Computed values

Y$_2$ScRh$_3$Ni$_6$ [No. 12]; optB86b-vdW (remark: another spin order may be lower); magnetic moment: 2.23 μB/formula unit
lanthanum nickel manganite [No. 225]; PBE; magnetic moment: 5.0 μB/formula unit
Ba$_3$HfTa$_2$Se$_9$ [No. 194]; r2SCAN+U; magnetic moment: 0.00 μB/formula unit
Co$_3$Cu$_2$Pd$_2$Ni [No. 115]; r2SCAN (remark: another spin order may be lower); magnetic moment: 7.10 μB/formula unit
LuMnF$_6$ [No. 139]; r2SCAN+U; magnetic moment: 0.00 μB/formula unit
BaMo$_2$(PO$_4$)$_3$ [No. 9]; r2SCAN+U; magnetic moment: 0.00 μB/formula unit
Gd$_3$Pd$_5$RhIn$_3$ [No. 44]; PBEsol (remark: another spin order may be lower); magnetic moment: 21.50 μB/formula unit
Ni$_8$AgAu$_3$ [No. 187]; HLE17 (remark: another spin order may be lower); magnetic moment: 3.37 μB/formula unit
LiCu$_4$Cd$_{10}$Ga$_5$S$_{20}$ [No. 3]; r2SCAN; magnetic moment: 0.00 μB/formula unit
NaYCoCl6 [P-31c]; r2SCAN+U+rVV10; magnetic moment: 0.00 μB/formula unit
LiCuO$_2$ [No. 59]; r2SCAN; magnetic moment: 0.00 μB/formula unit
GaCrO$_3$ [No. 15]; r2SCAN+U; magnetic moment: 0.00 μB/formula unit
Cs$_2$NaMnClF$_5$ [No. 107]; HSE06 (remark: another spin order may be lower); magnetic moment: 4.0 μB/formula unit
CsHIF$_7$ [No. 38]; PBE; magnetic moment: 0.00 μB/formula unit
GaAl2CrVSiO12 [P-1]; r2SCAN; magnetic moment: 0.00 μB/formula unit
cadmium polonide [No. 58]; PBEsol; magnetic moment: 0.00 μB/formula unit